Simulation summary

We ran r²SCAN+rVV10 on calcium nickel nitride [P42/mmc] and found that its volumetric mass density is 4.32 g/cm³ and its E_coh is 4.76 eV per atom.
When CsRbCr2F6 [P4/m] is calculated with r²SCAN+U, the volumetric mass density is 4.52 g/cm³ and the energy relative to competing phases is 36 meV per atom.
When ThMnCuGe2 [I-4m2] is calculated with DFT (r2SCAN), the volumetric mass density is 9.02 g/cm³, the E_coh is 4.69 eV per atom and the density of states at the Fermi level is 0.37 per eV per atom.
When RbPd2P2 [P4/mmm] is calculated with DFT (r2SCAN), the volumetric mass density is 5.26 g/cm³, the energy relative to competing phases is 96 meV per atom, the E_coh is 3.63 eV per atom and the density of states at the Fermi level is 0.67 per eV per atom.
We ran DFT (r2SCAN) on K2VAsO5 [P21/m] and found that its volumetric mass density is 3.13 g/cm³ and its E_coh is 4.75 eV per atom.
We ran DFT (r2SCAN) on SrPtH4 [P4/mmm] and found that its volumetric mass density is 6.14 g/cm³ and its E_coh is 3.27 eV per atom.
We ran r²SCAN+U on AgMnCrO4 [Imma] and found that its volumetric mass density is 5.85 g/cm³ and its energy relative to competing phases is 71 meV per atom.
We ran rev-vdW-DF2 on K2LiGaAs2 [Ibam] and found that its volumetric mass density is 3.38 g/cm³ and its energy relative to competing phases is 13 meV per atom.
We ran DFT (r2SCAN) on Li3LaBi2 [P-3m1] and found that its volumetric mass density is 6.50 g/cm³, its energy relative to competing phases is -28 meV per atom and its E_coh is 3.09 eV per atom.
We ran r²SCAN+rVV10 on Rb2AgFeCl6 [C2/m] and found that its volumetric mass density is 3.57 g/cm³, its energy relative to competing phases is -25 meV per atom and its E_coh is 3.35 eV per atom.
When Ca3La2Ir3O12 [P-62m] is calculated with DFT (PBE), the volumetric mass density is 7.41 g/cm³, the E_coh is 5.80 eV per atom and the density of states at the Fermi level is 0.28 per eV per atom.
When Mn2VS3 [P63/mcm] is calculated with DFT (r2SCAN), the volumetric mass density is 4.26 g/cm³, the energy relative to competing phases is 32 meV per atom and the E_coh is 4.49 eV per atom.
We ran DFT (r2SCAN) on NaPdSn [Pnma] and found that its volumetric mass density is 6.31 g/cm³, its energy relative to competing phases is 17 meV per atom, its E_coh is 3.23 eV per atom and its density of states at the Fermi level is 0.43 per eV per atom.
We ran r²SCAN+U on ZnCo(PO4)(OH) [P-1] and found that its volumetric mass density is 3.70 g/cm³ and its energy relative to competing phases is -7 meV per atom.
Experiment gives Cs2Sn2O3 (orthorhombic, Pnma) a density of 4.84 g/cm³. When Cs2Sn2O3 [Pmmn] is calculated with DFT (r2SCAN), the volumetric mass density is 4.96 g/cm³, the energy relative to competing phases is 12 meV per atom and the E_coh is 3.91 eV per atom.
When trisodium hexafluorochromate [R-3] is calculated with r²SCAN+U, the volumetric mass density is 3.10 g/cm³.